First-principles data

Ag2CdSiTe4 (C2) / DFT (PBEsol) (remark: doubtful: it relaxed to a cell whose proportions differ from the given one's by over 8%) / volume of the conventional unit cell (Z = 2) 488.9 Å³